Within DFT-LDA, hexagonal Mn6BSi2 [P-62m, hexagonal] is found to have a net magnetic moment μ of 0.79 Bohr magnetons per atom.
monoclinic Rh3Pt7 [C2/m, monoclinic] was studied in r²SCAN, where its Fermi-level density of states equals 1.34 per eV per atom.
PbGaPuO5 [C2/c] was studied in r²SCAN, where its μ_0M equals 0.29 T.
C18H12ClN3O3 [P-1] was studied in rVV10, where its largest Cl–ligand distance in the first coordination shell equals 1.765 angstrom.
Within GGA-PBEsol, rhombohedral BaB2HfO6 [R-3, rhombohedral] is found to have a Debye characteristic temperature from elastic data of 387.7 K.
Within r²SCAN+U, a random solid solution of Ta2V0.75Co0.25O6 [P4_2/mnm, tetragonal] is found to have a site-averaged size of the atomic-sphere spin moment on vanadium of 2.14 μB and a site-averaged size of the atomic-sphere spin moment on cobalt of 2.63 μB.
A Zn_Ga center in monoclinic CuZnGaSe3 [Cm, monoclinic] (under the most favorable growth conditions for the defect) was studied in r²SCAN with HSE06 band edges (remark: further charges may be stable), where its formation energy at the VBM for charge state 0 equals 0.20 eV and its formation energy at the VBM for charge state -1 equals 0.51 eV.
Within r²SCAN, tetragonal ScMg4 [I4/m, tetragonal] is found to have an ε′(633 nm) of -7.0 and an optical dielectric constant (imaginary part, 633 nm) of 19.